Simulation summary

We ran r²SCAN on the (010) Tm2V3Ge4 surface (space group Pnma, no. 62) and found that its adsorption energy of whole NH3 in r2SCAN is -1.21 eV.
We ran r²SCAN on the (111) surface of L12 Mn3Sb (space group Pm-3m) and found that its adsorption energy of whole NH3 in r2SCAN is -0.55 eV.